Computed values

Q: What does HSE06 + SOC give for conduction electrons in NaKSe (Pnma)?
A: The thermopower S with 1e+18 carriers/cm³ at 300 K is -318 μV/K, the thermopower S with 1e+19 carriers/cm³ at 300 K is -139 μV/K and the thermopower S with 1e+20 carriers/cm³ at 300 K is -37 μV/K.

Q: What does r²SCAN+SOC give for SnSrF6 (Fm-3m)?
A: The electron band mass is 0.71 m_0.

Task: estimate the r2SCAN result for BaSrV4N8 (P-31m) (at 300 K).
Answer: phonon thermal conductivity 5.6 W m⁻¹ K⁻¹, κ_lat without phonon-isotope scattering 5.6 W m⁻¹ K⁻¹, lattice thermal conductivity at a grain size of 100 nm 3.8 W m⁻¹ K⁻¹, lattice thermal diffusivity 2.7 mm²/s, CV/V 2.04 MJ/(m³ K) and heat-capacity-weighted relative anharmonic linewidth (% of phonon frequency) 1.3

Task: estimate the LDA result for KIn2Br3 (Immm).
Answer: volume 33 Å3/atom

Q: What does r2SCAN give for In3IrMg4 (P4/mmm)?
A: The K0 is 58 GPa.

Task: estimate the r2SCAN result for AlPdZr (Cmcm).
Answer: bare Drude plasma energy 4.49 eV, lowest principal unscreened plasma frequency 3.95 eV, lowest bulk plasmon energy 15.19 eV, plasmonic quality factor −ε1/ε2 at 633 nm 0.19, solar absorptance of an opaque sample 42 % and luminous transmittance T_lum for a 10 nm thin film 29 %

Task: estimate the r²SCAN+rVV10 result for CuLa6Se5 (C2/m).
Answer: ε″ (interband, 0.5 eV) 48, ε″ (interband, 0.75 eV) 48, ε″ (interband, 1 eV) 37, ε″ (interband, 1.25 eV) 15, ε″ (interband, 1.5 eV) 6.8 and ε″ (interband, 2 eV) 3.2

Task: estimate the r²SCAN+rVV10 with HSE06 band edges result for Pnma BaCO3(001) on F-43m GaN(111)A.
Answer: hole barrier from the film into the substrate -1.92 eV and electron barrier from the substrate into the film 1.34 eV

Q: What does r²SCAN+rVV10 give for YTlSe2 (R-3m)?
A: The calculated minimum vertical gap between the valence and conduction bands is 2.36 eV.

Q: What does vdW-DF-cx give for indium phosphide (InP)?
A: The elastic constant C33 is 91.6 GPa, the elastic constant C44 is 41.6 GPa and the elastic constant C66 is 41.6 GPa.
In the lab, InP (F-43m) shows a C44 of 46 GPa (cubic ZnS structure).

Q: What does r²SCAN+rVV10 give for ScTlCs2Br6 (R-3)?
A: The Cs-site Vzz is 1.80 ×10²¹ V/m², the electric field gradient asymmetry η at the cesium nucleus is 0.00, the size of the Cs NMR quadrupolar coupling CQ is 0.149 MHz, the maximum cesium nuclear quadrupole resonance (NQR) frequency is 0.032 MHz, the Tl-site Vzz is 4.18 ×10²¹ V/m² and the electric field gradient asymmetry η at the thallium nucleus is 0.00.

Task: estimate the r2SCAN result for In4Sc3Ca (R-3m).
Answer: lightness in the CIE L*a*b* color space 79, a* -2, CIE 1976 b* coordinate -1 and colour coordinate C* (CIELAB) 2